When Sc4P2SbAsO16 [Immm] is calculated with vdW-DF3-opt1 (remark: doubtful: it includes the strain energy of another functional's geometry), the formation energy referenced to the Cmmm phases of Sc2PSbO8 and Sc2PAsO8 is 3.659 meV per atom.